DFT results

orthorhombic Cs3H4Pd2Rb (Amm2, #38) by DFT (PBEsol) => volume of the conventional unit cell 498.9 Å³, number of formula units Z 2
BaSr3Cl4Br4 (I4mm) by DFT (PBEsol) => unit-cell volume (24 atoms) 742.6 Å³, volume per atom 30.94 Å³
K2MgHfTe4 (I-42m) by WC => volume of the unit cell 530.6 Å³, number of atoms in the cell 16, volume per atom 33.16 Å³
monoclinic lanthanum diselenide (P21/c, #14) by MACE-MPA-0 (machine-learned potential) => unit cell volume (12 atoms) 314.3 Å³